Computed values

Formula & Space group & Case & Theory & Remark & Result \\
\hline
a-In–Mg–O (31.2 at.% In, 11 at.% Mg and 57.8 at.% O) & - & - & r2SCAN+rVV10 & a learned potential made the glass & ρ 6.15 g cm⁻³ \\
Zr2Co3Sn2 & R3m & - & r²SCAN & - & elastic tensor component C11 233 GPa; elastic tensor component C12 92.6 GPa; elastic tensor component C13 79.4 GPa; elastic tensor component C33 236 GPa; elastic tensor component C44 78.0 GPa; elastic tensor component C14 -4.5 GPa \\
K2PbCl4F2 & C2/m & - & r2SCAN+rVV10 & - & potassium electric field gradient (Vzz) -1.74 ×10²¹ V/m²; potassium electric field gradient (EFG) asymmetry parameter 0.20; K quadrupolar coupling constant CQ (absolute value) 2.54 MHz; max. NQR freq. (K) 1.28 MHz; lead electric field gradient (Vzz) -4.98 ×10²¹ V/m²; lead electric field gradient (EFG) asymmetry parameter 0.55 \\
PtPd3Ni4 & Cm & no spin & GGA-PBEsol & - & average volume per atom 12.7 Å3/atom \\